First-principles data

Q: What does PBE+U give for Sr2CrV2O9 (space group Cc) (remark: another spin order may be lower)?
A: The magnetic moment per formula unit is 2.00 μB.

Q: What does r2SCAN meta-GGA give for SbCoO₃ (space group #62)?
A: The magnetic moment per formula unit is 0.00 μB.